Task: estimate the r2SCAN+rVV10 result for GaNaI2 (P4/mmm).
Answer: valence-band separation Ev1 − Ev2 2.28 eV